We ran SCAN+rVV10 on 2H-niobium diselenide (P63/mmc, no. 194) and found that its electronic DOS in a window of about ±0.2 eV centered on the Fermi energy is 0.914 states/eV per atom.
We ran r2SCAN+rVV10 shifted to the HSE06 gap on rhombohedral antimony triselenide and found that its theoretical absorption onset relative to the band gap is 0.39 eV, its lowest photon energy with direct absorption coefficient α_dir ≥ 10 μm⁻¹ is 1.25 eV, its α_direct at λ = 589 nm is 66 per μm and its limiting efficiency of a 0.5-micrometre-thick solar cell based on the direct absorption spectrum is 5.3 %.
When NbRhIrZn (I-4m2, no. 119) is calculated with r²SCAN, the interband ε_2 at 0.5 eV is 12, the interband ε_2 at 0.75 eV is 15, the interband ε_2 at 1 eV is 16, the interband ε_2 at 1.25 eV is 18, the interband ε_2 at 1.5 eV is 20 and the interband ε_2 at 2 eV is 27.
When CuScSnS4 (Imma, no. 74) is calculated with r2SCAN shifted to the HSE06 gap, the index of refraction along a at a wavelength of 589 nm is 3.68, the refractive index n along [010] at λ = 589 nm is 3.46 and the refractive index n_c at 589 nm is 3.41.
When NaSr3RuO6 (R-3c, no. 167) is calculated with r²SCAN, the B/G is 1.73, the longitudinal sound velocity is 5.96 km/s, the speed of sound (transverse waves) is 3.40 km/s, the mean sound velocity v_m is 3.78 km/s, the Debye temp. is 467 K and the glass limit of κ_lat is 1.2 W/m-K.
We ran GGA-PBEsol on zinc(II) selenide (ZnSe) (P63/mmc, no. 194) and found that its electronic DOS in a window of about ±0.2 eV centered on the Fermi energy is 0.162 states/eV per atom, its average Fermi velocity is 3.549 10⁵ m/s and its E − E(P63mc, form 1) is 271.5 meV atom⁻¹.
When Rh2PdSn (I4/mmm, no. 139) is calculated with r²SCAN, the zz component of the Rh electric-field-gradient tensor in its principal axis system is 0.54 ×10²¹ V/m², the asymmetry parameter of the electric field gradient at Rh is 0.00, the zz component of the Pd electric-field-gradient tensor in its principal axis system is -0.04 ×10²¹ V/m², the zz component of the Sn electric-field-gradient tensor in its principal axis system is -3.67 ×10²¹ V/m² and the asymmetry parameter of the electric field gradient at Sn is 0.00.
We ran r2SCAN+rVV10 shifted to the HSE06 gap on C4H3BrO4 (P-1, no. 2) and found that its lowest photon energy with direct absorption coefficient α_dir ≥ 1 μm⁻¹ is 3.91 eV, its theoretical absorption onset relative to the band gap is 0.06 eV, its lowest photon energy with direct absorption coefficient α_dir ≥ 10 μm⁻¹ is 4.00 eV, its α_direct at λ = 589 nm is 0.00 per μm and its limiting efficiency of a 0.5-micrometre-thick solar cell based on the direct absorption spectrum is 0.1 %.
When Zr2VCo2 (Immm, no. 71) is calculated with r²SCAN, the ε_1 at 633 nm is -5.2 and the imaginary permittivity ε″ at 633 nm is 35.
When AlOF (P21/c) is calculated with r²SCAN, the incompressibility is 122 GPa.
We ran r²SCAN on Si on In's site next to a vacancy of In in CuAu-I ordered InGaAs2 (P-4m2) (an ordered alloy) (remark: v_In can rearrange into a lower defect) and found that its binding energy of the complex (energy released on pairing) for Si_{In}^+1 + V_{In}^-1 -> (Si_{In}–V_{In})^0 is 0.26 eV and its binding energy of the complex (energy released on pairing) for Si_{In}^+1 + V_{In}^-2 -> (Si_{In}–V_{In})^-1 is 0.57 eV.
We ran r²SCAN on Hf10C9 (C2/c, no. 15) and found that its stiffness matrix element C46 is -7.6 GPa.
We ran PET-MAD-S 1.6 (machine-learned potential) on AgScS2 (I-42d) and found that its average volume per atom is 24.2 Å³ per atom.
We ran LDA on ordered Mg0.5Hg0.5S (R-3m, no. 166) and found that its lowest Γ-point phonon frequency excluding acoustic modes (imaginary reported as negative) is 83.52 cm^-1.
We ran r2SCAN+rVV10 on In5Se5Cl (P21/m, no. 11) and found that its pressure derivative of the band gap is -134 meV/GPa, its theoretical band gap volume deformation potential is 4.79 eV, its theoretical derivative of the smallest direct gap with respect to ln V is 5.21 eV and its K is 35.9 GPa.
We ran SCAN on WV3O8 (P2/m, no. 10) (shear strain of +1.2% between the [010] and [001] directions) and found that its electronic DOS in a window of about ±0.4 eV centered on the Fermi energy is 0.354 states/eV per atom, its spin polarisation of the electronic states near the Fermi level is 88.62 % and its maximum spin magnetic moment on a single atom is 1.404 Bohr magnetons.
We ran r²SCAN on amorphous As14Ge37Se20Te29 (remark: a learned potential made the glass) and found that its dielectric constant κ (static) is 20.450.
We ran HSE on NbNi4 (R-3m) (remark: doubtful: the cell isn't fully relaxed) and found that its electronic DOS in a window of about ±0.2 eV centered on the Fermi energy is 0.462 states/eV per atom, its spin polarisation of the electronic states near the Fermi level is -26.49 % and its maximum spin magnetic moment on a single atom is 0.938 Bohr magnetons.
We ran r²SCAN on Ag3PtCl6F2 (C2/m, no. 12) and found that its total magnetic moment per atom is 0.08 μB/atom.
We ran r2SCAN+rVV10 on Cs2NbBrCl6 (P-1, no. 2) and found that its energy above the hull (EAH) is 57 meV atom⁻¹, its cohesive energy is 3.61 eV/atom and its density is 3.26 g/cm3.
We ran r2SCAN+U on MnB2S4O16 (P21/c, no. 14) and found that its zz component of the Mn electric-field-gradient tensor in its principal axis system is 3.78 ×10²¹ V/m², its asymmetry parameter of the electric field gradient at Mn is 0.49, its modulus of the manganese nuclear quadrupole coupling e²Qq/h is 30.2 MHz, its frequency of the uppermost Mn NQR line is 8.68 MHz, its zz component of the B electric-field-gradient tensor in its principal axis system is 0.37 ×10²¹ V/m² and its asymmetry parameter of the electric field gradient at B is 0.44.
We ran HSE on the Ga_{Sc} defect in amorphous O0.6Sc0.4 (remark: this method failed its lab check; a learned potential made the glass) and found that its SD of the (+1/0) level above E_V over sites is 0.13 eV, its SD of the (0/-1) level above E_V over sites is 0.20 eV, its SD of the (-1/-2) level above E_V over sites is 0.55 eV and its SD of the (0/-2) level above E_V over sites is 0.35 eV.
We ran r2SCAN+rVV10 on C18H15ClN2 (P-1, no. 2) and found that its zz component of the Cl electric-field-gradient tensor in its principal axis system is 34.9 ×10²¹ V/m², its asymmetry parameter of the electric field gradient at Cl is 0.15, its modulus of the chlorine nuclear quadrupole coupling e²Qq/h is 69.0 MHz and its frequency of the uppermost Cl NQR line is 34.6 MHz.
When ZrSn2S3Se3 (P3m1, no. 156) is calculated with evGW0@r2SCAN, the theoretical E_g (direct) is 1.708 eV.